1. Ca3Zn3Te2O12 in Ia-3d, O vacancy: r2SCAN with HSE06 band edges (remark: further charges may be stable) emission linewidth at 300 K for electron capture by the +2 charge state 0.68 eV